BiSc2OsO8 [Cmmm] was studied in r2SCAN shifted to the HSE06 gap, where its refractive index at 589 nm (along a) equals 3.31, its refractive index at 589 nm (along b) equals 2.81 and its refractive index at 589 nm (along c) equals 3.15.
rhombohedral Na2ScGaBr6 [R3, rhombohedral] was studied in r2SCAN+rVV10 shifted to the HSE06 gap, where its refractive index at 589 nm (across c) equals 2.02 and its refractive index at 589 nm (along c) equals 2.03.
Within r2SCAN+rVV10 shifted to the HSE06 gap, triclinic (C4H4N2)(C6H2O2F4) [P-1, triclinic] is found to have a refractive index at 589 nm (at 6° from a) of 1.52, a refractive index at 589 nm (at 23° from b) of 1.81 and a refractive index at 589 nm (at 22° from c) of 1.89.
Within r2SCAN shifted to the HSE06 gap, NaScP2O7 [P21/c] is found to have a refractive index at 589 nm (along c) of 1.61, a refractive index at 589 nm (along b) of 1.62 and a refractive index at 589 nm (perpendicular to the bc plane) of 1.62.
Rb2CuTaSe4 [Fddd] was studied in r2SCAN+rVV10 shifted to the HSE06 gap, where its refractive index at 589 nm (along a) equals 2.53, its refractive index at 589 nm (along b) equals 2.35 and its refractive index at 589 nm (along c) equals 2.30.
hexagonal SrCdAsH [P6_3mc, hexagonal] was studied in r2SCAN shifted to the HSE06 gap, where its refractive index at 589 nm (across c) equals 3.36 and its refractive index at 589 nm (along c) equals 2.84.
Within r2SCAN shifted to the HSE06 gap, tetragonal BiGa2S4 [P4/nnc, tetragonal] is found to have a refractive index at 589 nm (across c) of 2.78 and a refractive index at 589 nm (along c) of 2.77.
hexagonal K6HgSe4 [P6_3mc, hexagonal] was studied in r2SCAN+rVV10 shifted to the HSE06 gap, where its refractive index at 589 nm (across c) equals 2.22 and its refractive index at 589 nm (along c) equals 2.24.
Within r2SCAN shifted to the HSE06 gap, monoclinic BaV2TeO8 [P2_1/c, monoclinic] is found to have a refractive index at 589 nm (at 6° from c) of 2.05, a refractive index at 589 nm (along b) of 2.15 and a refractive index at 589 nm (nearly perpendicular to the bc plane) of 2.18.
Ca2BiMnO6 [Cmc21] was studied in r2SCAN+U shifted to the HSE06 gap, where its refractive index at 589 nm (along a) equals 2.11, its refractive index at 589 nm (along b) equals 2.09 and its refractive index at 589 nm (along c) equals 2.20.
Within r2SCAN shifted to the HSE06 gap+SOC, trigonal Y2PoS2 [P-3m1, trigonal] is found to have a refractive index at 589 nm (across c) of 3.22 and a refractive index at 589 nm (along c) of 3.08.
Within r2SCAN shifted to the HSE06 gap, tetragonal LaYCu2O2Se2 [P4mm, tetragonal] is found to have a refractive index at 589 nm (across c) of 2.87 and a refractive index at 589 nm (along c) of 2.70.